Computed values

1. VPd6Te2 [No. 107], double counting: fixed, bands: pbesol, kelvin: 600: PBEsol+DMFT at 600 K with a fixed double counting magnetic-ion character at the poorer band edge in DMFT, set to 0 if gapless or if a wide band determines the gap 0.00 %
2. Na2CaLaV4O10F2 [No. 6], double counting: fixed, bands: r2scan, kelvin: 600: r2SCAN+DMFT at 600 K with a fixed double counting magnetic-ion character at the poorer band edge in DMFT, set to 0 if gapless or if a wide band determines the gap 0.00 %
3. VPd5Te2 [No. 139], double counting: fixed, bands: r2scan, kelvin: 600: r2SCAN+DMFT at 600 K with a fixed double counting magnetic-ion character at the poorer band edge in DMFT, set to 0 if gapless or if a wide band determines the gap 0.00 %
4. Nb6Mn6BeSi3BP [No. 143], double counting: fixed, bands: pbesol, kelvin: 600: PBEsol+DMFT at 600 K with a fixed double counting magnetic-ion character at the poorer band edge in DMFT, set to 0 if gapless or if a wide band determines the gap 0.00 %
5. Sc2ZrCoPd8 [No. 123], double counting: fixed, bands: r2scan, kelvin: 600: r2SCAN+DMFT at 600 K with a fixed double counting magnetic-ion character at the poorer band edge in DMFT, set to 0 if gapless or if a wide band determines the gap 0.00 %
6. CrFeAs [No. 189], double counting: fixed, kelvin: 600: PBEsol+DMFT at 600 K with a fixed double counting magnetic-ion character at the poorer band edge in DMFT, set to 0 if gapless or if a wide band determines the gap 0.00 %
7. MnV5N3 [No. 8], double counting: following, bands: pbesol, kelvin: 600: PBEsol+DMFT at 600 K magnetic-ion character at the poorer band edge in DMFT, set to 0 if gapless or if a wide band determines the gap 0.00 %
8. MnZn2Ga [P4/mmm], double counting: following, bands: r2scan, kelvin: 600: r2SCAN+DMFT at 600 K magnetic-ion character at the poorer band edge in DMFT, set to 0 if gapless or if a wide band determines the gap 0.00 %
9. Mn2Fe [No. 139]: PBEsol+DMFT at 600 K with a fixed double counting magnetic-ion character at the poorer band edge in DMFT, set to 0 if gapless or if a wide band determines the gap 0.00 %, DMFT average long-lived local moment per Mn atom 2.99 Bohr magnetons
10. Hf2Nb2Fe4Ge3Si4 [No. 139], double counting: fixed, kelvin: 600: PBEsol+DMFT at 600 K with a fixed double counting magnetic-ion character at the poorer band edge in DMFT, set to 0 if gapless or if a wide band determines the gap 0.00 %
11. Mg2Co5GeB2 [No. 127]: r2SCAN+DMFT at 600 K with a fixed double counting magnetic-ion character at the poorer band edge in DMFT, set to 0 if gapless or if a wide band determines the gap 0.00 %
12. Ti2MnCu [No. 225], double counting: fixed, bands: pbesol, kelvin: 600: PBEsol+DMFT at 600 K with a fixed double counting magnetic-ion character at the poorer band edge in DMFT, set to 0 if gapless or if a wide band determines the gap 0.00 %
13. Ti11CrAl6N6 [P31m], double counting: fixed, bands: r2scan, kelvin: 600: r2SCAN+DMFT at 600 K with a fixed double counting magnetic-ion character at the poorer band edge in DMFT, set to 0 if gapless or if a wide band determines the gap 0.00 %
14. Fe3NiSi [R-3m], u: 6.3, double counting: fixed, bands: r2scan, kelvin: 600: r2SCAN+DMFT at 600 K with U = 6.3 eV and a fixed double counting magnetic-ion character at the poorer band edge in DMFT, set to 0 if gapless or if a wide band determines the gap 0.00 %
15. V2CrAl [No. 216], double counting: fixed, bands: pbesol, kelvin: 600: PBEsol+DMFT at 600 K with a fixed double counting magnetic-ion character at the poorer band edge in DMFT, set to 0 if gapless or if a wide band determines the gap 0.00 %
16. Fe2Rh3Be4Si [No. 123], double counting: fixed, bands: pbesol, kelvin: 600: PBEsol+DMFT at 600 K with a fixed double counting magnetic-ion character at the poorer band edge in DMFT, set to 0 if gapless or if a wide band determines the gap 0.00 %
17. Hf3Ti2Co2Pd13 [No. 123], double counting: fixed, bands: pbesol, kelvin: 600: PBEsol+DMFT at 600 K with a fixed double counting magnetic-ion character at the poorer band edge in DMFT, set to 0 if gapless or if a wide band determines the gap 0.00 %
18. MnFe4N5 [No. 82], double counting: fixed, bands: r2scan, kelvin: 600: r2SCAN+DMFT at 600 K with a fixed double counting magnetic-ion character at the poorer band edge in DMFT, set to 0 if gapless or if a wide band determines the gap 0.00 %
19. CoTi2N2 [No. 129], double counting: fixed, bands: r2scan, kelvin: 600: r2SCAN+DMFT at 600 K with a fixed double counting magnetic-ion character at the poorer band edge in DMFT, set to 0 if gapless or if a wide band determines the gap 0.00 %
20. Y2Fe2GaGe2Si [No. 38], u: 6.1, j: 0.75, double counting: fixed, bands: r2scan, kelvin: 550: r2SCAN+DMFT at 550 K with U = 6.1 eV, J = 0.75 eV and a fixed double counting magnetic-ion character at the poorer band edge in DMFT, set to 0 if gapless or if a wide band determines the gap 0.00 %
21. MoMn2GeC [No. 63], double counting: fixed, bands: r2scan, kelvin: 600: r2SCAN+DMFT at 600 K with a fixed double counting magnetic-ion character at the poorer band edge in DMFT, set to 0 if gapless or if a wide band determines the gap 0.00 %
22. Ti7Mn8Ga [No. 221], double counting: fixed, bands: r2scan, kelvin: 600: r2SCAN+DMFT at 600 K with a fixed double counting magnetic-ion character at the poorer band edge in DMFT, set to 0 if gapless or if a wide band determines the gap 0.00 %
23. Co3Si5 [No. 12], u: 8.4, double counting: fixed, bands: r2scan, kelvin: 600: r2SCAN+DMFT at 600 K with U = 8.4 eV and a fixed double counting magnetic-ion character at the poorer band edge in DMFT, set to 0 if gapless or if a wide band determines the gap 0.00 %
24. FeSi-type MnSi, double counting: fixed, kelvin: 600: r2SCAN+DMFT at 600 K with a fixed double counting magnetic-ion character at the poorer band edge in DMFT, set to 0 if gapless or if a wide band determines the gap 0.00 %